α-Dy, (101̄0)-oriented surface, top layer Dy, then Dy | DFT (r2SCAN) (remark: 4f moments left out) | on-site magnetic moment μ of the outermost Dy atoms 0.22 μ_B
Co₆Si₂B in P6̄2m, (101̄0)-oriented surface, top layer Co, then Si | DFT (r2SCAN) | on-site magnetic moment μ of the outermost Co atoms 1.69 μ_B
C15 Fe₂Hf in Fd3̄m, (1 1 0)-oriented surface, top layer a half-occupied layer of Fe, then HfFe | DFT (r2SCAN) | on-site magnetic moment μ of the outermost Fe atoms 2.90 μ_B | on-site magnetic moment μ of the outermost Hf atoms 0.56 μ_B
BaCuV2O7 in Pnma, (100) surface, ending in Ba over 2 O | DFT (r2SCAN) | on-site magnetic moment μ of the outermost Cu atoms 0.68 μ_B
MoVFeO₇ in P1̄, (0 1 0)-oriented surface, top layer O, then FeO₄ | r2SCAN+U | on-site magnetic moment μ of the outermost Fe atoms 3.90 μ_B